With r2SCAN+U, we obtain for Ba₃MnHf₂O₉ (space group P-3m1, trigonal) an incompressibility of 170 GPa.